Computed values

When C₄H₉PO₄S [Pc, #7] is calculated with HSE06+D3, the P-site bond length averaged over the 4 nearest neighbours is 1.405 Å.